Calculated properties

## Heusler PbPd$_2$Sc(111) slab, outermost layer a half-occupied layer of Pb, subsurface Pd
r2SCAN results
work function: 4.48 eV

## Ni$_3$Mg$_2$Si(01-12) slab [R-3m, no. 166], outermost layer a half-occupied layer of NiSi, subsurface Mg
r2SCAN results
work function: 4.20 eV

## La$_5$Si$_4$(100) slab [P4$_1$2$_1$2, no. 92], outermost layer Si, subsurface La, La and 2 La
r2SCAN results
work function: 3.06 eV

## Ti$_3$CuS$_6$(2-1-16) slab [R-3, no. 148]
r2SCAN results
work function: 5.22 eV

## Al$_6$RhLa(001) slab [P4/mmm, no. 123], outermost layer La, subsurface Al
r2SCAN results
work function: 2.58 eV

## Fe$_2$ErSi$_2$(103) slab [I4/mmm, no. 139], outermost layer Fe, subsurface Si
r2SCAN results
work function: 3.99 eV

## Ga$_4$Co$_5$Mn(0001) slab [R-3m, no. 166]
r2SCAN results
work function: 4.69 eV

## monoclinic Nd3CuGa3 (20-1) [C2/m]
r2SCAN results
work function: 2.94 eV

## Sc4GeTe4 [C2/m], (31-2) surface, ending in Sc over Sc2GeTe4
r2SCAN+rVV10 results
work function: 4.65 eV

## HfSbTe [Immm], (010) surface
r2SCAN+rVV10 results
work function: 4.76 eV

## AgMo$_3$(010) slab [Cmmm, no. 65], 8.7 Å thick film
TASK results
work function: 4.08 eV

## Be$_4$ZrHf(10-12) slab [P6/mmm, no. 191]
PBEsol results
work function: 3.93 eV

## chalcopyrite copper iron sulfide(100) slab
r2SCAN results
work function: 6.02 eV

## Zr2Co2In [P4/mbm], (110) surface, ending in 2 In over Zr
r2SCAN results
work function: 4.49 eV

## AlAu$_2$Zr$_3$(100) slab [Fd-3m, no. 227], outermost layer a half-occupied layer of Zr, subsurface 2 Au
r2SCAN results
work function: 4.25 eV

## Rh$_2$V$_2$Ge$_9$(010) slab [Imm2, no. 44]
r2SCAN results
work function: 4.57 eV

## PtSc$_3$Si$_3$(101) slab [Pnma, no. 62], outermost layer Pt, subsurface Si and Sc
r2SCAN results
work function: 3.64 eV

## Y4AlSe3 [I4/mmm], (100) surface
r2SCAN results
work function: 3.22 eV

## Ni$_5$Pa(20-21) slab [P6/mmm, no. 191]
r2SCAN results
work function: 4.19 eV

## WNb$_3$(211) slab [Fm-3m, no. 225]
PBEsol results
work function: 3.92 eV

## rhodium monoarsenide (RhAs) [Pnma, no. 62], (001)-oriented surface
r2SCAN+rVV10 results
work function: 4.83 eV

## GdHg3 [P63/mmc], (30-31) surface
PBEsol results
work function: 3.83 eV

## SnMnCo$_2$(111) slab [Fm-3m, no. 225], outermost layer Mn, subsurface Co
r2SCAN results
work function: 4.14 eV

## AlHo$_2$(100) slab [Pnma, no. 62], outermost layer a half-occupied layer of Ho, subsurface Ho and Al
r2SCAN results
work function: 3.05 eV